Simulation summary

1. NaO2 (space group Pnnm): DFT (r2SCAN) volume of the conventional unit cell (Z = 2) 78.96 Å³, volume per atom 13.16 Å³
2. GaSeTe (space group P1, No. 1): PET-MAD-S 1.6+D3(BJ) (machine-learned potential) conventional cell volume (6 atoms) 161.8 Å³, volume per atom 26.97 Å³
3. InO2H (space group Pmn21, No. 31): DFT (r2SCAN) unit cell volume 80.16 Å³, number of formula units Z 2, volume per atom 10.02 Å³
4. tantalum ruthenium silicide (TaRuSi) (space group Ima2, No. 46): DFT (r2SCAN) unit-cell volume 522.7 Å³, number of formula units Z 12
5. Zn2Be2TeS3 (space group Cm, No. 8): PET-OMat-S (machine-learned potential) cell volume V (16 atoms) 309.9 Å³
6. zirconium gallium silicide (Zr4GaSi) (space group I422, No. 97): DFT (r2SCAN) unit cell volume 238.6 Å³, number of formula units Z 2, volume per atom 19.88 Å³
7. Cd6TeS4Se (space group Cm, No. 8): hybrid DFT (HSE06) unit cell volume 660.2 Å³, number of atoms in the cell 24
8. Ca3P2O8 (space group R-3m): PBE+D3(BJ) volume of the conventional unit cell (hexagonal axes) 446.1 Å³, number of formula units Z 3
9. gold cobalt tin sulfide (Au2CoSnS4) (space group I-42m, No. 121): DFT (r2SCAN) unit-cell volume (16 atoms) 343.5 Å³
10. face-centered cubic Ag: GFN1-xTB (tight binding) cell volume 75.64 Å³, number of atoms in the cell 4
11. ZrSiC2 (space group R3m): DFT (PBE) cell volume V (hexagonal axes) 162.0 Å³, number of formula units Z 3, volume per atom 13.50 Å³
12. GeS (space group R3m, No. 160): DFT (PBEsol) conventional cell volume (hexagonal axes) 115.3 Å³, number of atoms in the cell 6
13. InHg2AgSe2S2 (space group Pc, No. 7): DFT (PBEsol) unit-cell volume 421.3 Å³, number of formula units Z 2
14. Al2In2AsBi3 (space group Pmm2, No. 25): DFT (LDA) unit cell volume 249.3 Å³, number of formula units Z 1
15. HfZr4CN4 (space group R-3m): DFT (LDA) cell volume (hexagonal axes, Z = 3) 351.6 Å³
16. Co8Ru4W2MoNb (space group I4mm, No. 107): DFT (r2SCAN) unit cell volume 396.2 Å³, number of formula units Z 2
17. Sn6S5Se (space group P-3m1): MACE-MPA-0 (machine-learned potential) cell volume 306.8 Å³, number of atoms in the cell 12
18. lanthanum gadolinium iridium boride (LaGdIr6B4) (space group P6/mmm, No. 191): DFT (r2SCAN) unit cell volume (12 atoms) 164.2 Å³
19. LuPO4 (space group Cmcm): DFT (r2SCAN) cell volume V (24 atoms) 279.4 Å³, volume per atom 11.64 Å³
20. tantalum niobium nitride (TaNb5N6) (space group Cm, No. 8): DFT (r2SCAN) cell volume V 260.7 Å³, number of atoms in the cell 24
21. barium neodymium cobalt silicide (BaNd2Co2Si2) (space group I4/mmm, No. 139): r²SCAN+rVV10 unit cell volume (Z = 2) 350.3 Å³, volume per atom 25.02 Å³
22. MoNi2Cu (space group P4/mmm): DFT (PBEsol) cell volume V (Z = 1) 47.24 Å³
23. HgMgPO4 (space group P1, No. 1): r²SCAN+rVV10 unit-cell volume (Z = 2) 212.5 Å³
24. tetragonal GaAgS2: r²SCAN0 cell volume V (Z = 4) 343.0 Å³